DFT results

formula  theory  remark  result
P6_3/mmc C(0001) grown on P2_13 CoSi(110)  r2SCAN+rVV10  -  work of separation 0.35 J m⁻²; minimum distance across the interface d_min 3.21 Å; contact potential difference -0.64 eV
F-43m InP(100) on P3121 Te(10-10)  r2SCAN+rVV10  -  work of separation 1.18 J m⁻²; minimum distance across the interface d_min 2.49 Å; interface dipole (ID) 0.581 eV
Fm-3m Al(100) grown on P2_1 HfZrO4(001) [ferroelectric hafnia (100)], lattice match 3  r2SCAN+rVV10  this method failed a lab check: work of separation  work of separation 1.12 J m⁻²
P42/mnm SnO2(110) on Pnma Ca3SiO(100)  r2SCAN+rVV10  -  work of separation 2.11 J m⁻²; minimum distance across the interface d_min 2.26 Å; interface dipole (ID) 3.54 eV